Formula; Space group; Functional; Result
Bi₄SeTe₅; C2/m, no. 12; PET-OMat-S (machine-learned potential); "volume of the unit cell 731.9 Å³; number of formula units Z 2"
W₄Ta; I4/m, no. 87; optB88-vdW; unit-cell volume (Z = 2) 164.4 Å³
BiSrSbO₆; P312, no. 149; r²SCAN+rVV10; "unit cell volume 135.5 Å³; number of atoms in the cell 9; volume per atom 15.06 Å³"
MgCu; Pm3̄m, no. 221; AM05; volume of the conventional unit cell (2 atoms) 30.36 Å³
In₂CdSiN₄; I4̄2m, no. 121; DFT (r2SCAN); "unit-cell volume (Z = 2) 217.6 Å³; volume per atom 13.60 Å³"
CdGeN2; I-42d; hybrid DFT (HSE06); "unit-cell volume 208.5 Å³; number of atoms in the cell 16"
V₃La₅O₇S₆; Pmmn, no. 59; r²SCAN+rVV10; "cell volume V (Z = 2) 693.8 Å³; volume per atom 16.52 Å³"
K2CoO3; C2/m; r²SCAN+rVV10; "unit-cell volume (24 atoms) 412.3 Å³; volume per atom 17.18 Å³"
Mn₂LiGe₃; I4₁/amd, no. 141; DFT-PBE; "volume of the conventional unit cell 338.4 Å³; number of formula units Z 4"
Cu4Ag2Al9; P-1; PET-MAD-S 1.6 (machine-learned potential); "unit cell volume 220.8 Å³; number of atoms in the cell 15"
In₃Au₄Hf₅; P4̄3m, no. 215; DFT (r2SCAN); "unit-cell volume 270.1 Å³; number of atoms in the cell 12; volume per atom 22.51 Å³"
C13H18N4S; P-1; r²SCAN+rVV10; "cell volume V (72 atoms) 652.3 Å³; volume per atom 9.060 Å³"
GaSbTe; Pnma, no. 62; r²SCAN+rVV10; cell volume (Z = 4) 375.0 Å³
Sn3PtS6Se2; P3m1; r²SCAN+rVV10; conventional cell volume (Z = 1) 275.1 Å³
KNbS3; R3m; PET-MAD-S 1.6+D3(BJ) (machine-learned potential); "volume of the unit cell (hexagonal axes) 349.2 Å³; number of atoms in the cell 15"
Pt₅NiZr₂; P4/mmm, no. 123; DFT (r2SCAN); "cell volume 126.1 Å³; number of atoms in the cell 8"
PbHgSTe; R3m, no. 160; DFT (LDA); cell volume V (hexagonal axes, 12 atoms) 342.0 Å³
IrRu₅; Cmmm, no. 65; PET-OMat-S (machine-learned potential); unit cell volume (Z = 2) 167.0 Å³
KSb; P2₁/c, no. 14; r²SCAN+rVV10; "unit cell volume 599.5 Å³; number of atoms in the cell 16; volume per atom 37.47 Å³"
AlZn₇Ba₂; P4̄m2, no. 115; DFT-PBEsol; "unit-cell volume 212.0 Å³; number of formula units Z 1; volume per atom 21.20 Å³"
InSn₃O; Cmcm, no. 63; DFT (r2SCAN); "unit cell volume 451.8 Å³; number of atoms in the cell 20"
Bi₂Se; P3̄m1, no. 164; rev-vdW-DF2; "unit cell volume 286.0 Å³; number of atoms in the cell 9; volume per atom 31.77 Å³"
ordered Zr₀.₅Ti₀.₅O₂; P2₁/m, no. 11; SevenNet-l3i5 (machine-learned potential); unit cell volume (12 atoms) 136.4 Å³
Po3Se2S4; P1; rVV10; "volume of the conventional unit cell 252.4 Å³; number of formula units Z 1; volume per atom 28.04 Å³"